[HSE06] wurtzite GaN (space group P63mc), As on N's site next to Zn on Ga's site (remark: As_N–Zn_Ga(+3) can rearrange into a lower defect; As_N–Zn_Ga can rearrange into a lower defect; shallow levels aren't counted): most positive stable net charge = 3 e
[HSE06] germanium monotelluride (GeTe), Se at the Te position (Se_Te) in a sheet, 11.1% Se-doped (remark: doubtful): conduction band minimum below the vacuum level = 3.6 eV